First-principles data

1. tetragonal CaAg2BiSb (space group P4/nmm): r2SCAN+rVV10 absorption cross section per particle volume (C_abs/V) for a small sphere immersed in water, 400 to 700 nm 12 μm²/μm³, absorption cross section per particle volume (C_abs/V) for a small sphere immersed in water, 700 to 1350 nm 9.1 μm²/μm³
2. orthorhombic CaMg3Cu (space group Cmmm): r2SCAN absorption cross section per particle volume (C_abs/V) for a small sphere immersed in water, 400 to 700 nm 20 μm²/μm³, absorption cross section per particle volume (C_abs/V) for a small sphere immersed in water, 700 to 1350 nm 3.0 μm²/μm³
3. monoclinic CoTeSe2 (space group P21/m): r2SCAN+rVV10 absorption cross section per particle volume (C_abs/V) for a small sphere immersed in water, 400 to 700 nm 15 μm²/μm³, absorption cross section per particle volume (C_abs/V) for a small sphere immersed in water, 700 to 1350 nm 6.0 μm²/μm³
4. tetragonal SrPt2Bi2 (space group P4/nmm): r2SCAN+rVV10 absorption cross section per particle volume (C_abs/V) for a small sphere immersed in water, 400 to 700 nm 21 μm²/μm³, absorption cross section per particle volume (C_abs/V) for a small sphere immersed in water, 700 to 1350 nm 7.0 μm²/μm³
5. orthorhombic Ti5Rh6Cu (space group Immm): r2SCAN absorption cross section per particle volume (C_abs/V) for a small sphere immersed in water, 400 to 700 nm 8.3 μm²/μm³, absorption cross section per particle volume (C_abs/V) for a small sphere immersed in water, 700 to 1350 nm 4.5 μm²/μm³
6. cubic NbVZn4 (space group F-43m): r2SCAN absorption cross section per particle volume (C_abs/V) for a small sphere immersed in water, 400 to 700 nm 12 μm²/μm³, absorption cross section per particle volume (C_abs/V) for a small sphere immersed in water, 700 to 1350 nm 4.4 μm²/μm³
7. orthorhombic SrAu10Sn (space group Pmmm): r2SCAN absorption cross section per particle volume (C_abs/V) for a small sphere immersed in water, 400 to 700 nm 24 μm²/μm³, absorption cross section per particle volume (C_abs/V) for a small sphere immersed in water, 700 to 1350 nm 4.2 μm²/μm³
8. orthorhombic La2Ir3Al9 (space group Cmcm): r2SCAN absorption cross section per particle volume (C_abs/V) for a small sphere immersed in water, 400 to 700 nm 9.1 μm²/μm³, absorption cross section per particle volume (C_abs/V) for a small sphere immersed in water, 700 to 1350 nm 5.1 μm²/μm³
9. rhombohedral Hf3Ru4Sb (space group R-3m): r2SCAN absorption cross section per particle volume (C_abs/V) for a small sphere immersed in water, 400 to 700 nm 7.8 μm²/μm³, absorption cross section per particle volume (C_abs/V) for a small sphere immersed in water, 700 to 1350 nm 1.7 μm²/μm³
10. rhombohedral La8SbP3Te4 (space group R-3m): r2SCAN+rVV10 absorption cross section per particle volume (C_abs/V) for a small sphere immersed in water, 400 to 700 nm 8.0 μm²/μm³, absorption cross section per particle volume (C_abs/V) for a small sphere immersed in water, 700 to 1350 nm 16 μm²/μm³
11. tetragonal HoZrSb (space group I4/mmm): r2SCAN+rVV10 absorption cross section per particle volume (C_abs/V) for a small sphere immersed in water, 400 to 700 nm 16 μm²/μm³, absorption cross section per particle volume (C_abs/V) for a small sphere immersed in water, 700 to 1350 nm 7.9 μm²/μm³
12. RbNbSe3 (space group Cmc21): r2SCAN+rVV10 absorption cross section per particle volume (C_abs/V) for a small sphere immersed in water, 400 to 700 nm 14 μm²/μm³, absorption cross section per particle volume (C_abs/V) for a small sphere immersed in water, 700 to 1350 nm 2.8 μm²/μm³
13. Sc6N5 (space group C2/m): r2SCAN absorption cross section per particle volume (C_abs/V) for a small sphere immersed in water, 400 to 700 nm 12 μm²/μm³, absorption cross section per particle volume (C_abs/V) for a small sphere immersed in water, 700 to 1350 nm 13 μm²/μm³
14. orthorhombic Hg3Te2Se (space group Imm2): r2SCAN+rVV10 absorption cross section per particle volume (C_abs/V) for a small sphere immersed in water, 400 to 700 nm 13 μm²/μm³, absorption cross section per particle volume (C_abs/V) for a small sphere immersed in water, 700 to 1350 nm 2.8 μm²/μm³
15. cubic HoPd3S4 (space group Pm-3n): r2SCAN absorption cross section per particle volume (C_abs/V) for a small sphere immersed in water, 400 to 700 nm 14 μm²/μm³, absorption cross section per particle volume (C_abs/V) for a small sphere immersed in water, 700 to 1350 nm 4.7 μm²/μm³
16. TaNbCS2 (space group P3m1): r2SCAN+rVV10 absorption cross section per particle volume (C_abs/V) for a small sphere immersed in water, 400 to 700 nm 11 μm²/μm³, absorption cross section per particle volume (C_abs/V) for a small sphere immersed in water, 700 to 1350 nm 12 μm²/μm³